| crystal | space group | system | method | remark | result |
|---|---|---|---|---|---|
| VTaSe4 | P2/c, #13 | - | GGA-PBEsol | - | formation energy -0.65 eV per atom |
| Zr4CrC2N3 | I4mm, #107 | - | GGA-PBEsol | not the ground state | formation energy -1.23 eV per atom |
| Sc6ZnAl5(010) slab | Cmmm, #65 | film 7.1 angstroms in thickness | HSE | doubtful: it includes the strain energy of another functional's geometry | surface formation energy 1.44 J/m^2 |
| Dy3SnC | Pm-3m | - | r²SCAN | - | mean atomic volume 23.1 Å3/atom |
| Ba3Fe2PdO9 | P-3m1, #164 | - | r2SCAN+U | - | stiffness matrix element C11 265 GPa; stiffness matrix element C12 91.2 GPa; stiffness matrix element C13 72.0 GPa; stiffness matrix element C33 264 GPa; stiffness matrix element C44 75.9 GPa; stiffness matrix element C14 17.4 GPa |
| Rb4KReO6 | C2/m, #12 | - | r²SCAN | - | V_zz at the K nucleus -7.26 ×10²¹ V/m²; (V_xx − V_yy)/V_zz at the K site 0.70; K NQCC (absolute value) 10.6 MHz; highest pure quadrupole resonance frequency of potassium 5.71 MHz; V_zz at the Re nucleus -4.57 ×10²¹ V/m²; (V_xx − V_yy)/V_zz at the Re site 0.49 |
| MgSc3Ni2 | P4/mmm, #123 | - | LDA | - | N(E) within ~0.4 eV of E_F 0.842 states/eV per atom |
| K2SO4 (010) on top of InP (110) | - | - | r2SCAN+rVV10 with HSE06 band edges | - | barrier height for holes going from K2SO4 to InP -3.19 eV; barrier height for electrons going from InP to K2SO4 3.01 eV |
| Sc2GeTe | P63/mmc, #194 | neutral Va_Ge defect, germanium chemical potential at its upper limit | r²SCAN | - | unrelaxed defect formation energy 2.64 eV; ΔM_tot 0.0 Bohr magnetons |
| LaSe2I2 | P-1, #2 | - | r²SCAN | - | E_g (r2SCAN, no SOC) 1.48 eV |
| CdZnGe2P4 | I-4 | O on P's site, in the growth that favours it most | r2SCAN with HSE06 band edges | - | formation energy (E_F = E_g/2) 2.01 eV |
| Pb3ZrTi2O9 | Cm | Tl on Pb's site, site 2a at 0.33 0 0.33 | DD-RSH-CAM | - | (+/-) thermodynamic transition level above the valence band edge 0.92 eV; (+/-) thermodynamic transition level below the conduction band edge 3.08 eV |